{"compound": "Ag2CuAl2", "space_group": "Immm", "method": "PBE", "unit cell volume [Å³]": 159.0, "number of atoms in the cell": 10, "volume per atom [Å³]": 15.90}
{"compound": "Ca3Ag2", "space_group": "Immm", "method": "HISS", "unit cell volume [Å³]": 308.4, "number of formula units Z": 2}
{"compound": "Bi3InTe6", "space_group": "R3m", "method": "r²SCAN+rVV10", "unit cell volume (hexagonal axes) [Å³]": 1021, "number of atoms in the cell": 30}
{"compound": "triclinic potassium orthostannate", "space_group": "P1̄", "method": "r2SCAN", "unit cell volume [Å³]": 360.4, "number of atoms in the cell": 18}
{"compound": "orthorhombic In₃Ga₅Sb₅As₃", "space_group": "Pmm2", "method": "r2SCAN", "unit cell volume [Å³]": 460.1, "number of atoms in the cell": 16, "volume per atom [Å³]": 28.75}
{"compound": "CaGa2Br4", "space_group": "Cmmm", "method": "r²SCAN+D3", "unit cell volume [Å³]": 487.5, "number of atoms in the cell": 14, "volume per atom [Å³]": 34.82}
{"compound": "YTaN2", "space_group": "R-3m", "method": "r2SCAN", "unit cell volume (hexagonal axes) [Å³]": 145.9, "number of atoms in the cell": 12}
{"compound": "stannite CuZn₂InS₄", "method": "HSE06", "unit cell volume (16 atoms) [Å³]": 331.2}
{"compound": "tetragonal NbAuAl", "space_group": "I4mm", "method": "WC", "unit cell volume (6 atoms) [Å³]": 98.88, "volume per atom [Å³]": 16.48}
{"compound": "tetragonal cadmium selenide", "space_group": "I4/m", "method": "HSE06", "unit cell volume (16 atoms) [Å³]": 552.6}
{"compound": "orthorhombic strontium orthoborate", "space_group": "Pnnm", "method": "r2SCAN", "unit cell volume [Å³]": 319.9, "number of formula units Z": 2}
{"compound": "orthorhombic NbAu", "space_group": "Cmme", "method": "BLYP", "unit cell volume (8 atoms) [Å³]": 151.6}
{"compound": "Ca2N", "space_group": "R-3m", "method": "r2SCAN", "unit cell volume (hexagonal axes, Z = 3) [Å³]": 217.0}
{"compound": "orthorhombic EuPdPt", "space_group": "Imma", "method": "r2SCAN", "unit cell volume (12 atoms) [Å³]": 232.7}
{"compound": "K2TiCl4Br2", "space_group": "Imm2", "method": "PET-OMAD-S (machine-learned potential)", "unit cell volume [Å³]": 491.7, "number of atoms in the cell": 18, "volume per atom [Å³]": 27.32}
{"compound": "rhombohedral CuInSTe", "space_group": "R3m", "method": "PET-OMat-S (machine-learned potential)", "unit cell volume (hexagonal axes) [Å³]": 321.0, "number of atoms in the cell": 12}
{"compound": "hexagonal Ti₂Ge₂N", "space_group": "P6₃mc", "method": "r2SCAN", "unit cell volume (10 atoms) [Å³]": 138.7}
{"compound": "monoclinic Na₃H₂(BH₄)", "space_group": "Cc", "method": "r2SCAN", "unit cell volume (Z = 4) [Å³]": 507.2, "volume per atom [Å³]": 12.68}
{"compound": "hexagonal Ti₅In", "space_group": "P6̄2m", "method": "SevenNet-l3i5 (machine-learned potential)", "unit cell volume (Z = 1) [Å³]": 109.0}
{"compound": "cubic Ca₃MgSe₄", "space_group": "P4̄3m", "method": "PET-OMAD-S (machine-learned potential)", "unit cell volume [Å³]": 257.8, "number of formula units Z": 1, "volume per atom [Å³]": 32.22}
{"compound": "orthorhombic YAgZrS₄", "space_group": "Imma", "method": "HSE06", "unit cell volume (28 atoms) [Å³]": 663.5}
{"compound": "tetragonal SrNiSiN", "space_group": "P4/nmm", "method": "SevenNet-0 (machine-learned potential)", "remark": "doubtful: it relaxed to a cell whose proportions differ from the given one's by over 8%", "unit cell volume (8 atoms) [Å³]": 126.4}
{"compound": "hexagonal diniobium nitride", "space_group": "P6₃/mmc", "method": "r2SCAN", "unit cell volume (6 atoms) [Å³]": 81.48, "volume per atom [Å³]": 13.58}
{"compound": "PdBiSn", "space_group": "R3m", "method": "PBEsol", "unit cell volume (hexagonal axes, 9 atoms) [Å³]": 212.3}